Computed values

MgCdSe2 (space group P-4m2) | PBEsol, with HSE06's band energies | weighted electron mobility μ(m*_DOS/me)^(3/2) 27 cm² V⁻¹ s⁻¹ | μe ∥ c in a uniaxial crystal 360 cm² V⁻¹ s⁻¹
calcium zinc arsenide CaZn2As2 (space group P-3m1) | PBEsol, with HSE06's band energies | weighted electron mobility μ(m*_DOS/me)^(3/2) 120 cm² V⁻¹ s⁻¹ | μe ∥ c in a uniaxial crystal 47 cm² V⁻¹ s⁻¹